- La4 N2 Si1 [Cmcm, No. 63]: r²SCAN L* (CIELAB colour) 68, color coordinate a* 6, color parameter b* -1, CIELAB chroma C* 7
- MgNiIr₄Ga₂ intermetallic [P4/mmm, No. 123]: r²SCAN L* (CIELAB colour) 78, color coordinate a* 0.00, color parameter b* 0.00, CIELAB chroma C* 0.00
- Ca₆Mg₅Ga intermetallic [Immm, No. 71]: r²SCAN L* (CIELAB colour) 83, color coordinate a* -3, color parameter b* 3, CIELAB chroma C* 5
- RhPt₅Zn₆ intermetallic [P2/m, No. 10]: r²SCAN L* (CIELAB colour) 80, color coordinate a* 1, color parameter b* 6, CIELAB chroma C* 6